DFT results

compound & symmetry & theory & result \\
\hline
SrMgPCl & P3m1, trigonal & DFT-LDA & lowest zone-centre optic mode frequency (negative when imaginary) 130.7 1/cm \\
C21H25NO6 & P1, triclinic & HSE06 hybrid DFT & calculated energy gap 4.3 eV \\